Crystal & Symmetry & Theory & Result \\
\hline
indium niobium oxide InNb2O5 & #65 & r²SCAN & ρ_calc 6.18 g/cm³; E_coh per atom 6.05 eV per atom; density of states at the Fermi level 0.229 per eV per atom \\
PdSBrCl & P-1 & r2SCAN+rVV10 & ρ_calc 4.49 g/cm³; formation energy with respect to competing phases 18 meV per atom; E_coh per atom 3.00 eV per atom \\
yttrium magnesium telluride Y2MgTe4 & #10 & r2SCAN+rVV10 & ρ_calc 5.31 g/cm³; formation energy with respect to competing phases 46 meV per atom; E_coh per atom 4.37 eV per atom \\
manganese nickel arsenide MnNiAs & #189 & r²SCAN & ρ_calc 7.63 g/cm³; formation energy with respect to competing phases 18 meV per atom; E_coh per atom 3.98 eV per atom; density of states at the Fermi level 0.37 per eV per atom \\